Computed values

crystal, space group, theory, result
VW₃Se₄Te₄, "Pmm2, No. 25", r2SCAN+rVV10, cell volume V (12 atoms) 278.3 Å³
AlGaSb₂, "P3m1, No. 156", PBE, volume of the unit cell (4 atoms) 120.6 Å³; volume per atom 30.14 Å³